tetragonal Bi₂MnCa [No. 129] by PET-OMat-S (machine-learned potential) (remark: not the ground state) => unit-cell volume 223.0 Å³, number of formula units Z 2
α-germanium by PET-OMAD-S (machine-learned potential) => unit-cell volume 182.4 Å³, number of atoms in the cell 8
ilmenite NaBiO3 [R-3] by r2SCANh => unit-cell volume (hexagonal axes) 424.8 Å³, number of atoms in the cell 30
monoclinic Bi₂Mg₅ [No. 15] by r2SCAN+rVV10 => unit-cell volume 701.1 Å³, number of atoms in the cell 28
hexagonal Fe₃N (triiron nitride) [No. 182] by GGA-PBE => unit-cell volume (Z = 2) 80.64 Å³
monoclinic Zn₂CaPBr₃ [No. 6] by r²SCAN => unit-cell volume (7 atoms) 194.8 Å³
CuTiF6 [P-1] by r2SCAN+U => unit-cell volume 101.4 Å³, number of atoms in the cell 8
tetragonal Sn₂InSc [No. 123] by r²SCAN => unit-cell volume 95.12 Å³, number of atoms in the cell 4